DFT results

RhCdAgCl6 in No. 163
functional: r2SCAN+SOC
spin-orbit-induced spin splitting in the valence band: 0.00 meV
valence-band spin-splitting strength αv: 0.00 eV Å
conduction-band spin splitting Δc: 0.00 meV
spin-splitting coefficient α for conduction electrons: 0.00 eV Å

SrPbHgO2Cl2 in Cm
functional: DFT-PBEsol
remark: without LO-TO splitting
maximum zone-center phonon frequency (no LO-TO splitting): 584 cm⁻¹

NiB4 in No. 166
functional: DFT-PBEsol
V/N: 7 Å³/atom

InS in C2/m
functional: r2SCAN+rVV10
average self-force constant of In: 122 N/m
average self-force constant of S: 114 N/m